When SrHfWO6 [P-31c] is calculated with r2SCAN, the mean Bader basin volume V_Bader of Sr is 17.8 Å3, the mean Bader basin volume V_Bader of Hf is 10.1 Å3, the mean Bader basin volume V_Bader of W is 8.6 Å3 and the mean Bader basin volume V_Bader of O is 15.7 Å3.

When Ni2Rh3 [C2/m] is calculated with r2SCAN, the mean Bader basin volume V_Bader of Ni is 10.5 Å3 and the mean Bader basin volume V_Bader of Rh is 14.2 Å3.

We ran r²SCAN+rVV10 on SrEuBr2F2 [P4mm] and found that its mean Bader basin volume V_Bader of Sr is 17.0 Å3, its mean Bader basin volume V_Bader of Eu is 18.6 Å3, its mean Bader basin volume V_Bader of Br is 32.7 Å3 and its mean Bader basin volume V_Bader of F is 13.2 Å3.

When Al1 Pd1 Si1 [F-43m, no. 216] is calculated with r2SCAN, the mean Bader basin volume V_Bader of Pd is 24.9 Å3, the mean Bader basin volume V_Bader of Al is 6.5 Å3 and the mean Bader basin volume V_Bader of Si is 17.0 Å3.